Formula & Space group & Case & expt. & Method & Phonon-limited resistivity at 300 K [μΩ cm] \\
\hline
magnesium zirconium nitride MgZr$_{2}$N$_{3}$ & I4/mmm, tetragonal & - & - & GGA-PBEsol & 18.0 \\
Cs-Sn compound CsSn$_{2}$ & P$\bar{3}$m1, trigonal & - & - & GGA-PBEsol & 96.9 \\
thorium bismuth antimonide ThBiSb & I4/mmm, tetragonal & - & - & r²SCAN & 16.3 \\
Li-Ir-Pd compound Li$_{3}$IrPd$_{2}$ & P$\bar{6}$m2, hexagonal & - & - & r²SCAN & 5.7 \\
magnesium nickel palladium antimonide Mg$_{2}$NiPdSb$_{2}$ & R3m, rhombohedral & - & - & r²SCAN & 11.3 \\
tungsten molybdenum carbide WMoC & I$\bar{4}$m2, tetragonal & - & - & GGA-PBEsol & 21.6 \\
IrO2 & P42/mnm & -1.2% biaxial strain in the (001) plane & unstrained IrO2 (rutile, P42/mnm): resistivity 49 μΩ cm (300 K) & GGA-PBEsol & 7.5 \\
hafnium zinc phosphide Hf$_{4}$ZnP & I422, tetragonal & - & - & GGA-PBEsol & 53.0 \\